1. SrAu2GaSn (I-4m2), 119Sn Mössbauer spectrum: r2SCAN isomeric shift of Sn referred to CaSnO3 or SnO2 1.98 mm/s, quadrupole splitting (QS) at the Sn site 0.82 mm/s, principal EFG component V_zz at the Sn site -9.84 ×10²¹ V/m², quadrupole asymmetry parameter for tin 0.00
2. CaNi2Sn (Pmma), tin-119 Mössbauer spectra: r2SCAN isomeric shift of Sn referred to CaSnO3 or SnO2 1.92 mm/s, quadrupole splitting (QS) at the Sn site -0.81 mm/s, principal EFG component V_zz at the Sn site 9.70 ×10²¹ V/m², quadrupole asymmetry parameter for tin 0.28
3. BaAg2SnTe3Se (P1), tin-119 Mössbauer spectra: r2SCAN+rVV10 isomeric shift of Sn referred to CaSnO3 or SnO2 1.84 mm/s, quadrupole splitting (QS) at the Sn site -0.19 mm/s, principal EFG component V_zz at the Sn site 2.10 ×10²¹ V/m², quadrupole asymmetry parameter for tin 0.69
4. Sc6SnTe5 (C2/m), tin-119 Mössbauer spectra: r2SCAN+rVV10 isomeric shift of Sn referred to CaSnO3 or SnO2 1.86 mm/s, quadrupole splitting (QS) at the Sn site 0.03 mm/s